First-principles data

ZnNiCrO4 [Imma] by HSE06 → calculated E_gap 0.16 eV
Sc₃Sb₂Te [P6₃/mmc, no. 194] by HSE06 → calculated E_gap 0.00 eV
W₂ZrSe₈ [P-3m1, no. 164] by HSEsol → calculated E_gap 0.80 eV
RbCsGeSeS₂ [C2/m, no. 12] by r2SCAN+rVV10 → calculated E_gap 2.37 eV
La3ScSe6 [Cmc21] by r2SCAN+rVV10 → calculated E_gap 2.24 eV
Bi₂GeO₅ [Cmc2₁, no. 36], +1.5% biaxial strain in the (100) plane, other dimensions held by HSE06 → calculated E_gap 3.76 eV; vs measured: Bi2GeO5 (orthorhombic, Cmc21): optical gap 3.35 eV (powder, nanostructure, from absorption edge near 370 nm, nanosheet microflowers, UV-vis diffuse reflectance)
CaSnTe2 [P4/nmm] by DD-r2SCANH with spin-orbit coupling → calculated E_gap 0.69 eV
Ga₈CoZr₂ [P4/mmm, no. 123] by r2SCAN → calculated E_gap 0.00 eV
CaOBr₂ [Cm, no. 8] by HSE06 → calculated E_gap 3.51 eV
PdPt₃S₈ [R-3m, no. 166] by HSE06+D3(BJ) → calculated E_gap 0.95 eV
YGaCl4 [C2/c] by HSE06 → calculated E_gap 4.38 eV
AlInZnSe₄ [I-4, no. 82] by evGW0 → calculated E_gap 3.03 eV
VK₆Br₈ [Fm-3m, no. 225] by HSE06 → calculated E_gap 3.93 eV
wurtzite boron monophosphide by GW (G₀W₀@r2SCAN) → calculated E_gap 1.90 eV; vs measured: BP (F-43m): band gap 2.1 eV (indirect)
LiB₅O₉H₂ [P2₁/c, no. 14] by HSE06 → calculated E_gap 7.97 eV
Al₃ZnY₃Si₂ [P-62m, no. 189] by r2SCAN → calculated E_gap 0.00 eV
Sn₃CdSe₄ [P4/mmm, no. 123] by HSE06 → calculated E_gap 0.00 eV
MgSi₀.₁₂₅Ge₀.₈₇₅N₂ [Pna2₁, no. 33], random solid solution by HSE06 → calculated E_gap 4.34 eV
BaV₂O₆ (barium metavanadate) [Pbam, no. 55], on the lattice of BaNb2O6 by LAK → calculated E_gap 1.89 eV
Ga₂ZrLuLa [F222, no. 22] by OFR2 → calculated E_gap 0.00 eV
Cu3CdSbS5 [P3] by r2SCAN+rVV10 → calculated E_gap 0.00 eV
WMo5 [Cmmm] by r2SCAN → calculated E_gap 0.00 eV
CsHf6Zr3N12 [P31m] by PBEsol → calculated E_gap 0.00 eV
Sn₄Ag₄Ho₃ [Immm, no. 71] by r2SCAN (remark: 4f levels left out) → calculated E_gap 0.00 eV